DFT results

* ScIn3S6 (space group R3), holes: HSE06+SOC absolute Seebeck coefficient S(T = 600 K) at doping level N = 1e+18 cm⁻³ 739 μV K⁻¹, absolute Seebeck coefficient S(T = 600 K) at doping level N = 1e+19 cm⁻³ 541 μV K⁻¹, absolute Seebeck coefficient S(T = 600 K) at doping level N = 1e+20 cm⁻³ 345 μV K⁻¹, absolute Seebeck coefficient S(T = 600 K) at doping level N = 1e+21 cm⁻³ 165 μV K⁻¹
* TiAl<sub>2</sub>/AlN (10-10) stack: r2SCAN meta-GGA interfacial energy per unit area (γ<sub>int</sub>) 2.14 J/m²
* Co<sub>3</sub>YGeB (space group P6/mmm): r2SCAN meta-GGA Co–B nearest-neighbor distance 2.02 Å, Co–Ge nearest-neighbor distance 2.40 Å, Y–Co nearest-neighbor distance 2.91 Å, Y–Ge nearest-neighbor distance 2.97 Å
* NiSe<sub>3</sub>O<sub>9</sub> (space group Cc): r²SCAN+U calculated direct band gap 3.18 eV
* InSe (0001) (P6<sub>3</sub>/mmc) on trigonal AgScSe<sub>2</sub> (0001): r²SCAN+rVV10 interface separation energy 0.562 J/m², smallest cross-interface atomic separation 2.54 Å, interface dipole -0.0616 eV
* CoSCl (space group C2/m): HSE06 hybrid DFT calculated VBM–CBM gap 2.4 eV
* Au<sub>6</sub>AgPd (space group P4/mmm): r2SCAN meta-GGA Pd 4d partial density of states at the Fermi level per eV per Pd atom 0.21, Ag 4d partial density of states at the Fermi level per eV per Ag atom 0.027, Au 5d partial density of states at the Fermi level per eV per Au atom 0.10
* La<sub>5</sub>GeS<sub>4</sub> (space group I4/m): r²SCAN+rVV10 mean energy of the filled germanium 4p states measured from the Fermi level -1.63 eV, S 3p orbital occupancy per atom 4.5, mean energy of the filled sulfur 3p states measured from the Fermi level -4.47 eV